Simulation summary

orthorhombic Y₂HfNiCu₂Al₃ (space group #38); r2SCAN; volume of the unit cell (Z = 2) 319.9 Å³; volume per atom 17.77 Å³
CrRh (space group Pmma); HSE06; volume of the unit cell (4 atoms) 49.33 Å³
rhombohedral La₈Ir₃Te₄Se (space group #166); r²SCAN+rVV10; volume of the unit cell (hexagonal axes) 1468 Å³; number of atoms in the cell 48
orthorhombic V₆MoWMn₈ (space group #69); PET-OMat-S (machine-learned potential); volume of the unit cell (64 atoms) 786.2 Å³
tetragonal Rb₂BrCl (space group #123); PBEsol; volume of the unit cell 126.7 Å³; number of atoms in the cell 4; volume per atom 31.68 Å³
hexagonal La₂CuSiI (space group #194); r2SCAN; volume of the unit cell (Z = 2) 269.1 Å³
trigonal Li₂Ba₆NF₁₁ (space group #164); r2SCAN; volume of the unit cell (20 atoms) 383.2 Å³
monoclinic YZn₂MoO₆ (space group #7); r2SCAN; volume of the unit cell 967.2 Å³; number of formula units Z 8